Computed values

Q: What does PBEsol give for MgGePAs in I212121?
A: The conventional cell volume (16 atoms) is 371.6 Å³.

Task: estimate the PBEsol result for Ti2Mn4NiAl3 in R-3m.
Answer: cell volume V (hexagonal axes) 372.9 Å³ and number of formula units Z 3

Q: What does r2SCAN give for V3NbCo4 in No. 139?
A: The unit cell volume is 192.8 Å³ and the number of atoms in the cell is 16.

Q: What does r2SCAN give for KHg2AlTe4 in I222?
A: The volume of the unit cell is 589.0 Å³, the number of formula units Z is 2 and the volume per atom is 36.81 Å³.

Task: estimate the PBEsol result for L12 In3Y.
Answer: unit-cell volume (Z = 1) 95.28 Å³

Task: estimate the r2SCAN result for TaTi5GeSb in No. 25.
Answer: cell volume (Z = 1) 137.1 Å³

Q: What does optB88-vdW give for double perovskite cesium sodium indium chloride?
A: The unit cell volume is 1178 Å³, the number of atoms in the cell is 40 and the volume per atom is 29.45 Å³.

Task: estimate the LDA result for Th2AsP in No. 123.
Answer: unit-cell volume 89.04 Å³, number of formula units Z 1 and volume per atom 22.26 Å³